Computed values

Formula; Space group; Theory; net spin moment [μB/atom]
ZnCuSc2; Fm-3m, #225; r2SCAN+rVV10; 0.00
InRhBa2N; P4/mmm, #123; r2SCAN+rVV10; 0.00